First-principles data

Al$_4$CuNi$_4$Ir in Cm, (100) plane strained biaxially by +1.5% / PET-OMat-S (machine-learned potential) / strain energy per atom: 4.268 meV/atom / average in-plane stress (σ$_{xx}$ + σ$_{yy}$)/2 (tensile > 0): 3.557 GPa
Co$_4$ZrCaP$_4$ in P4/mmm / r²SCAN / formation energy: -0.9 eV per atom
ordered Sc$_{0.5}$In$_{0.5}$N in P3m1 / PBEsol / calculated widest DOS gap near the Fermi level E$_F$: 1.194 eV / calculated ε(lowest unoccupied) − ε(highest occupied): 1.194 eV
chalcopyrite SnMgP$_2$ / r²SCAN / EFG tensor eigenvalue V$_{zz}$ for P: -8.66 ×10²¹ V/m² / quadrupole asymmetry parameter for phosphorus: 0.75
K4NiO4 in C2/m / LDA / total magnetic moment per atom: 0.2 Bohr magnetons per atom
PdRh$_3$La$_2$Ge$_4$ in P$\bar{4}$m2 / r²SCAN / per-atom electron population of the occupied La(5d) states: 2.1 / occupied La 5d band centre relative to E$_F$: -2.63 eV / per-atom electron population of the occupied La(4f) states: 0.2 / occupied La 4f band centre relative to E$_F$: -1.88 eV / per-atom electron population of the occupied Rh(4d) states: 8.4 / occupied Rh 4d band centre relative to E$_F$: -2.66 eV
C2H4N8O6 in P-1 / r²SCAN+rVV10 / second-order elastic constant C$_{24}$: 5.8 GPa / second-order elastic constant C$_{25}$: 1.3 GPa / second-order elastic constant C$_{26}$: -2.4 GPa / second-order elastic constant C$_{34}$: 2.8 GPa / second-order elastic constant C$_{35}$: 1.2 GPa / second-order elastic constant C$_{36}$: 1.1 GPa
Zn$_2$Ir$_2$CoMnTa$_2$ in P$\bar{4}$m2 / r²SCAN / shear modulus G: 71.1 GPa / E-modulus: 191 GPa / Poisson's coefficient ν: 0.34 / ρ: 14.2 g/cm³ / incompressibility K: 204 GPa / universal elastic anisotropy index: 3.4
alpha-carbon monoxide in P2$_1$3 / HSE06 (remark: doubtful: it includes the strain energy of another functional's geometry) / formation energy: -0.3 eV per atom
AgNa$_6$Br$_8$ in Fm$\bar{3}$m / r²SCAN+rVV10 / average net Bader charge per Na atom: 0.87 e / average net Bader charge per Ag atom: 0.66 e / average net Bader charge per Br atom: -0.74 e
YAu2Ga3 in C2/m / r²SCAN / formation energy: -0.5 eV per atom
Pt$_2$CeB in P6$_2$22 / r²SCAN / EFG tensor eigenvalue V$_{zz}$ for B: 0.89 ×10²¹ V/m² / quadrupole asymmetry parameter for boron: 0.56 / absolute value of the nuclear quadrupole coupling constant of boron: 0.871 MHz / highest B NQR frequency: 0.458 MHz
Al3AsTe3 in Cm / r²SCAN+rVV10 / band center ε_5s − E$_{VBM}$ of occupied Te states: -11.57 eV / per-atom electron population of the occupied Te(5p) states: 4.4 / band center ε_5p − E$_{VBM}$ of occupied Te states: -3.11 eV
Cu in Fm-3m / r²SCAN / nearest-neighbour Cu–Cu distance: 2.53 Å
breyite (CaSiO3) in P-1, interstitial Si / r²SCAN with HSE06 band edges / (+4/+2) CTL above the VBM: 2.88 eV / (+4/+2) CTL below the CBM: 3.72 eV / (+2/0) CTL above the VBM: 4.58 eV / (+2/0) CTL below the CBM: 2.02 eV / (0/-1) CTL above the VBM: 4.75 eV / (0/-1) CTL below the CBM: 1.84 eV
TmN (100) with a Ba$_3$MgNb$_2$O$_9$ (11$\bar{2}$0) overlayer / r²SCAN+rVV10 with HSE06 band edges (remark: 4f levels left out) / band offset VBM(Ba$_3$MgNb$_2$O$_9$) − VBM(TmN): -3.42 eV / band offset CBM(Ba$_3$MgNb$_2$O$_9$) − CBM(TmN): -0.10 eV
Cr$_{0.25}$Fe$_{0.75}$B$_4$ in Pnnm, chemically disordered alloy / r²SCAN / formation energy: -0.1 eV per atom
Mn3TeO6 in R-3, at 600 K / r²SCAN+U / κ$_L$ along a: 2.1 W/m·K / lattice thermal conductivity along the b axis: 2.1 W/m·K / LTC along the c-axis: 2.0 W/m·K
CdS$_{0.25}$Se$_{0.75}$ in P6$_3$mc, chemically disordered alloy / r²SCAN+rVV10 / mixing enthalpy ΔH$_{mix}$: 2.8 meV/atom / interaction parameter Ω: 0.030 eV per shared site / ρ: 5.42 g/cm³ / relative excess volume V^E/V$_{Vegard}$: -0.1 %
MoLaN$_3$ in R3c / r²SCAN (remark: signs depend on the cell's orientation) / electronic term of the EO tensor element r$_{33}$: -4.71 pm/V / electronic term of the EO tensor element r$_{51}$: -1.61 pm/V / electronic term of the EO tensor element r$_{13}$: -1.12 pm/V / electronic term of the EO tensor element r$_{22}$: 0.02 pm/V
monazite-type calcium selenate in P2$_1$/c / r²SCAN / band center of the strongest IR absorption: 868 cm-1 / absolute infrared intensity of the most intense band: 443 km/mol / total infrared absorption intensity: 2749 km/mol / frequency of the highest polar LO mode: 953 cm-1
gadolinium iron garnet (Fe$_5$Gd$_3$O$_{12}$) / PBEsol (remark: doubtful: the run may have ended in a false, metastable or unconverged electronic or spin state) / formation energy: -2.1 eV per atom
Zr2VIr3 in P63/mmc / r²SCAN / shear modulus G: 105 GPa / E-modulus: 275 GPa / Poisson's coefficient ν: 0.31 / ρ: 13.6 g/cm³ / incompressibility K: 239 GPa / universal elastic anisotropy index: 0.67
Cr$_2$YSrO$_8$ in F222 / r²SCAN+U / electron density-of-states effective mass: 2.4 m_0 / effective density of states in the conduction band at 300 K: 9.1e+19 cm⁻³ / gap to the next-higher conduction band in the same spin channel: 0.20 eV / energy of the opposite-spin conduction band minimum above the CBM: 0.17 eV / effective mass of holes: 8.6 m_0 / valence band DOS mass: 12 m_0
ScGaB$_2$O$_6$ in R$\bar{3}$, T/K = 300 / r²SCAN / median free path ℓ of the phonons that carry heat: 41 nm / median velocity of the phonons responsible for heat conduction: 4.5 km/s / thermal-conductivity-weighted median phonon lifetime: 7.9 ps
La2Mg3SiP6 in Pnma / r²SCAN / per-atom electron population of the occupied La(5d) states: 2.1 / per-atom electron population of the occupied La(4f) states: 0.2 / band center ε_4f − E$_{VBM}$ of occupied La states: -1.40 eV / per-atom electron population of the occupied Si(3p) states: 2.4 / per-atom electron population of the occupied P(3p) states: 4.2 / band center ε_3p − E$_{VBM}$ of occupied P states: -2.37 eV
Ir$_3$FeY$_2$P$_4$ in P$\bar{4}$m2 / r²SCAN / formation energy: -1.0 eV per atom
Ta$_2$RaK$_2$O$_7$ in I4/mmm / r²SCAN / EFG tensor eigenvalue V$_{zz}$ for K: -0.36 ×10²¹ V/m² / quadrupole asymmetry parameter for potassium: 0.00 / absolute value of the nuclear quadrupole coupling constant of potassium: 0.532 MHz / highest K NQR frequency: 0.266 MHz / EFG tensor eigenvalue V$_{zz}$ for Ra: 7.86 ×10²¹ V/m² / quadrupole asymmetry parameter for radium: 0.00
Ru (0001) grown on hexagonal YSi$_2$ (11$\bar{2}$0) / r²SCAN+rVV10 / ideal work of separation: 3.60 J/m2 / shortest interatomic distance across the interface: 2.38 Å / contact potential difference (CPD): 1.36 eV
CsFeP2O7 in P21/c / r²SCAN+U / per-atom electron population of the occupied Cs(5p) states: 6.0 / band center ε_5p − E$_{VBM}$ of occupied Cs states: -5.72 eV / per-atom electron population of the occupied Fe(3d) states: 5.6 / band center ε_3d − E$_{VBM}$ of occupied Fe states: -5.77 eV / per-atom electron population of the occupied P(3p) states: 1.1 / band center ε_3p − E$_{VBM}$ of occupied P states: -5.23 eV
ZrIn$_2$Se$_3$ in P2$_1$/m / r²SCAN+rVV10 / electron effective mass along [010]: 0.31 m_0 / conduction-band effective mass at 7° from [10$\bar{1}$]: 2.6 m_0 / conduction-band effective mass at 6° from [101]: 7.1 m_0
Sc4Ir5Zn in P4/mmm / r²SCAN / cell volume per atom: 16 Å³ per atom